Simulation summary

Within PBEsol, rhombohedral Mg3ZnSi2O8 (R-3m, no. 166) (remark: doubtful) is found to have a hole conductivity effective mass (directional harmonic mean) of 1.372 mₑ. Within GLLB-SC, orthorhombic BaCaHgP2 (Cmc21, no. 36) is found to have a hole conductivity effective mass (directional harmonic mean) of 0.297 mₑ. Within SCAN, NaIF (I4/mmm) is found to have a hole conductivity effective mass (directional harmonic mean) of 0.810 mₑ. Within optPBE-vdW, triclinic C18H10F3NO6S4 (P-1, no. 2) (pressure: 2 GPa) (remark: doubtful) is found to have a hole conductivity effective mass (directional harmonic mean) of 3.973 mₑ. orthorhombic Rb3AuI2 (Immm, no. 71) was studied in PBEsol, where its hole conductivity effective mass (directional harmonic mean) equals 3.323 mₑ, its G_VRH equals 5.17 GPa, its Hill Young's modulus E_H equals 13.39 GPa, its isotropic Poisson ratio (VRH) equals 0.295 and its longitudinal sound speed in the polycrystalline material equals 2.046 km/s. ScIn2GaO6 (P-6m2) was studied in PBEsol (remark: doubtful), where its hole conductivity effective mass (directional harmonic mean) equals 1.687 mₑ. naphthalene (C10H8) was studied in rVV10 (remark: doubtful), where its hole conductivity effective mass (directional harmonic mean) equals 2.530 mₑ. Within TASK, SnCd4Te5 (R3m) is found to have a hole conductivity effective mass (directional harmonic mean) of 0.811 mₑ. PbSrPBr (R3m) (+1.5% uniaxial strain along [1-100]) was studied in vdW-DF-cx, where its hole conductivity effective mass (directional harmonic mean) equals 0.734 mₑ. orthorhombic AgZn2BO4 (I222, no. 23) was studied in PBEsol, where its hole conductivity effective mass (directional harmonic mean) equals 1.420 mₑ. Within PBEsol, rhombohedral MnPtBr6 (R-3, no. 148) (remark: not the ground state) is found to have a hole conductivity effective mass (directional harmonic mean) of 1.151 mₑ, a G_VRH of 17.80 GPa, a Hill Young's modulus E_H of 44.98 GPa, a stiffness matrix element C11 of 47.78 GPa, a stiffness matrix element C12 of 12.98 GPa and a stiffness matrix element C13 of 28.05 GPa. Within r2SCAN, monoclinic Sr2SiS4 (P21/m, no. 11) (remark: doubtful) is found to have a hole conductivity effective mass (directional harmonic mean) of 0.950 mₑ. orthorhombic lutetium oxybromide (LuOBr) (Pmmn, no. 59) was studied in r2SCAN+rVV10+SOC (remark: doubtful), where its hole conductivity effective mass (directional harmonic mean) equals 0.870 mₑ. tetragonal KAlSiO4 (I-4, no. 82) (-0.5% biaxial strain parallel to (001)) was studied in optB88-vdW, where its hole conductivity effective mass (directional harmonic mean) equals 2.318 mₑ. monoclinic Sr2CaWO6 (C2/m, no. 12) was studied in PBEsol, where its hole conductivity effective mass (directional harmonic mean) equals 2.895 mₑ, its G_VRH equals 53.34 GPa, its Hill Young's modulus E_H equals 140.0 GPa, its frequency of the highest optical mode at Γ in the computed cell equals 811.7 1/cm, its isotropic Poisson ratio (VRH) equals 0.312 and its longitudinal sound speed in the polycrystalline material equals 5.703 km/s. monoclinic silicon tetrafluoride (SiF4) (C2/c, no. 15) was studied in PBEsol+D3(BJ) (remark: doubtful), where its hole conductivity effective mass (directional harmonic mean) equals 6.745 mₑ.